crystal & space group & system & theory & out-of-plane strain ε_⊥ for the (0001) orientation [%] \\
\hline
InGa2PAs2 & P3m1, #156 & (0001) plane strained biaxially by -3% & DFT-HSE06 & 1.343 \\
VN2S6 & R3, #146 & (0001) plane strained biaxially by +1.5% & r²SCAN+D3(BJ) & -0.304 \\
ordered Hg0.4Zn0.6Se0.8Te0.2 & R3m, #160 & (0001) plane strained biaxially by +1% & DFT-r2SCAN & -0.719 \\
ordered InP0.5As0.5 & R3m, #160 & (0001) plane strained biaxially by +3% & DFT-r2SCAN & -1.664 \\
ReKBr6 & R-3, #148 & (0001) plane strained biaxially by -3% & DFT-r2SCAN & 2.664 \\
Sn7In2 & P-31m, #162 & (0001) plane strained biaxially by +1% & DFT-r2SCAN & -0.746 \\